First-principles data

Q: What does r2SCAN meta-GGA give for Zr2TaNbGe2 in Immm, #71?
A: The volume of the conventional unit cell (12 atoms) is 223.5 Å³.

Task: estimate the r2SCAN meta-GGA result for CoCu4Sn7 in Cmm2, #35.
Answer: conventional cell volume 471.3 Å³, number of atoms in the cell 24 and volume per atom 19.64 Å³

Q: What does HSE06 hybrid DFT give for LiCuGa2S4 in I-42m?
A: The volume of the unit cell (Z = 2) is 308.3 Å³ and the volume per atom is 19.27 Å³.

Q: What does PET-OMat-S+D3(BJ) (machine-learned potential) give for AgIn5Te8 in C2?
A: The cell volume (Z = 2) is 962.9 Å³ and the volume per atom is 34.39 Å³.

Task: estimate the r2SCAN meta-GGA result for CaMg2Rh3O8 in R3m.
Answer: unit cell volume (hexagonal axes) 489.3 Å³ and number of atoms in the cell 42

Task: estimate the DFT (PBE) result for Ta3Ru4Rh2B6 in P1.
Answer: cell volume (15 atoms) 171.2 Å³ and volume per atom 11.41 Å³

Task: estimate the r2SCAN meta-GGA result for Pb3NBi in P6_3/mmc, #194.
Answer: unit cell volume 263.0 Å³ and number of atoms in the cell 10

Q: What does DFT (PBE) give for YHF in F-43m, #216?
A: The unit cell volume (Z = 4) is 159.5 Å³ and the volume per atom is 13.29 Å³.

Q: What does r²SCAN+D3(BJ) give for TaW3S8 in P-6m2, #187?
A: The unit cell volume (12 atoms) is 219.6 Å³.

Task: estimate the r2SCAN meta-GGA result for cubic perovskite SrCoO3 in Pm-3m, #221.
Answer: unit cell volume (5 atoms) 55.00 Å³ and volume per atom 11.00 Å³

Task: estimate the PET-OMAD-S+D3(BJ) (machine-learned potential) result for CsKNiF6 in F-43m, #216.
Answer: volume of the conventional unit cell (Z = 4) 597.1 Å³

Q: What does r2SCAN meta-GGA give for CuBe2P2N5 in C2, #5?
A: The cell volume (20 atoms) is 170.4 Å³.